Simulation summary

According to r²SCAN+U, LuInF6 (R-3) has a net moment of 0.00 μB/formula unit.